Q: What does DFT (r2SCAN) give for Bi4 Ir2 O11 (space group P-1)?
A: The mean on site force constant (Bi) is 166 N/m, the mean on site force constant (Ir) is 625 N/m and the mean on site force constant (O) is 181 N/m.